Formula	Space group	Method	Result
Na4NpO5	I4/m	SevenNet-0 (machine-learned potential)	volume of the conventional unit cell (Z = 2) 273.9 Å³; volume per atom 13.70 Å³
Mg3CuO4	Cmmm	MACE-MPA-0 (machine-learned potential)	conventional cell volume (16 atoms) 155.7 Å³
MoCoRh5Ga	Pmmm	PET-OMat-S (machine-learned potential)	unit cell volume 110.3 Å³; number of atoms in the cell 8
ilmenite-type MgGeO3	R-3	MACE-MPA-0 (machine-learned potential)	unit cell volume (hexagonal axes) 302.5 Å³; number of atoms in the cell 30
NaInTi(PO4)2(SO4)	Cc	DFT-r2SCAN	unit cell volume (72 atoms) 951.8 Å³
Be6NiZn	R-3m	DFT-r2SCAN	conventional cell volume (hexagonal axes, Z = 3) 212.8 Å³; volume per atom 8.866 Å³
Ni3Ag2Cu	P3m1	DFT-PBE	unit-cell volume (12 atoms) 162.3 Å³; volume per atom 13.53 Å³
ordered In0.25Ga0.5Al0.25Sb	P-42m	DFT-r2SCAN	unit cell volume 244.1 Å³; number of atoms in the cell 8